{"formula": "trigonal CsKMoBr6", "sg": "P312", "xc": "r2SCAN + spin-orbit coupling", "Mo orbital magnetic moment (spin quantization axis along [1 −1 0]) [μB]": -0.138}
{"formula": "tetragonal Ti4CrBi2", "sg": "I4/mcm", "xc": "r2SCAN + spin-orbit coupling", "orbital moment μ_L of Ti for spins parallel to the c axis [μB]": -0.004, "orbital moment μ_L of Cr for spins parallel to the c axis [μB]": -0.006, "m_orb(Ti) for M ∥ a [μB]": -0.006, "m_orb(Cr) for M ∥ a [μB]": -0.017}
{"formula": "hexagonal HfFe6Sn6", "sg": "P6/mmm", "xc": "r2SCAN + spin-orbit coupling", "orbital moment μ_L of Fe for spins parallel to the c axis [μB]": 0.070}
{"formula": "tetragonal CaCoAs2", "sg": "P4/nmm", "xc": "r2SCAN + spin-orbit coupling", "Co orbital magnetic moment (spin quantization axis along [1 −1 0]) [μB]": 0.059}
{"formula": "cubic VFeNiGa", "sg": "F-43m", "xc": "r2SCAN + spin-orbit coupling", "orbital moment μ_L of Ni for spins parallel to the c axis [μB]": 0.011, "m_orb(Ni) for M ∥ a [μB]": 0.005}
{"formula": "VMn4Ga", "sg": "C2/m", "xc": "r2SCAN + spin-orbit coupling", "orbital moment of V with magnetisation in the [0.03 0 1] direction [μB]": -0.022, "μ_orb of V (spins ∥ b) [μB]": -0.022}
{"formula": "orthorhombic Fe2CoRh6", "sg": "Fmmm", "xc": "r2SCAN + spin-orbit coupling", "μ_orb of Co (spins ∥ b) [μB]": 0.077, "orbital moment μ_L of Co for spins parallel to the c axis [μB]": 0.088}
{"formula": "monoclinic Li4RuIrO6", "sg": "C2", "xc": "r2SCAN + spin-orbit coupling", "orbital moment of Ru with magnetisation in the [1 0 0.03] direction [μB]": 0.084, "orbital moment of Ir with magnetisation in the [1 0 0.03] direction [μB]": 0.075, "μ_orb of Ru (spins ∥ b) [μB]": 0.084, "μ_orb of Ir (spins ∥ b) [μB]": 0.078}
{"formula": "cubic CrMnRuSi", "sg": "F-43m", "xc": "r2SCAN + spin-orbit coupling", "m_orb(Cr) for M ∥ a [μB]": 0.006, "m_orb(Mn) for M ∥ a [μB]": 0.013, "m_orb(Ru) for M ∥ a [μB]": -0.036, "m_orb(Si) for M ∥ a [μB]": 0.003}
{"formula": "cubic MnFeIrGa", "sg": "F-43m", "xc": "r2SCAN + spin-orbit coupling", "m_orb(Mn) for M ∥ a [μB]": 0.039, "m_orb(Fe) for M ∥ a [μB]": 0.058, "m_orb(Ir) for M ∥ a [μB]": 0.044, "m_orb(Ga) for M ∥ a [μB]": 0.005}
{"formula": "orthorhombic CoTa2S5", "sg": "Cmcm", "xc": "r2SCAN + spin-orbit coupling", "m_orb(Co) for M ∥ a [μB]": 0.071, "m_orb(Ta) for M ∥ a [μB]": -0.020, "μ_orb of Co (spins ∥ b) [μB]": 0.074}
{"formula": "monoclinic Ni2Pd8Ag", "sg": "C2/m", "xc": "r2SCAN + spin-orbit coupling", "μ_orb of Ni (spins ∥ b) [μB]": 0.070}